First-principles data

According to DFT-r2SCAN, Hg4InBr [P-1] has a resistivity times mean free path along worst axis of 190 ×10⁻¹⁶ Ω m².

According to DFT-PBEsol, a (001)-oriented Mn2Pt6Ni surface [Fmmm] (d_slab = 11.6 Å) (remark: not the ground state) has a surface energy of 2.34 J/m².

At the r2SCAN+rVV10 with HSE06 band edges level, HfSSe on WSSe shows an electron barrier from the lower sheet into the upper of -1.437 eV.

At the DFT-r2SCAN level, TiN shows a contrast of the reflectance between polarisations at 633 nm of 0 points.

At the r2SCAN+U level, Ni2CoFe3(PO4)6 [R3] shows a net magnetic moment of 0.61 μB per atom.

At the DFT-r2SCAN level, Ca2Ag3 [Cmce] shows a shear modulus of 17.6 GPa, a Young's modulus of 47.1 GPa, a Poisson ratio of 0.34, a density of 5.47 g/cm³, a hydrostatic bulk modulus of 48.6 GPa and a universal anisotropy index of 0.89.

According to r2SCAN+rVV10, CsBiSn2Br8 [P-1] has a mean Bader basin volume (Cs) of 39.3 Å³, a mean Bader basin volume (Bi) of 22.3 Å³, a mean Bader basin volume (Sn) of 27.4 Å³ and a mean Bader basin volume (Br) of 38.6 Å³.

At the DFT-HSE06 level, V(Al)-O(N) in AlN shows a net spin moment (charge -1) of 1 μB and a net spin moment (charge -2) of 0 μB.

At the DFT-PBEsol level, CsBrClF [P63mc] shows an energy of mixing from CsBrF2 and CsBrCl2 in the P63/mmc structure of 0.240 meV/atom.

According to r2SCAN+rVV10, LaY2ScS6 [R3] has an elastic constant (C15) of 4.0 GPa.

According to DFT-r2SCAN, IrPd5 [P-6m2] has a magnetisation of 0.31 T and a spin polarisation at Fermi level of -49 %.

According to r2SCAN+rVV10, CsKI2 [R-3m] has a mean electron effective mass of 0.35 electron masses.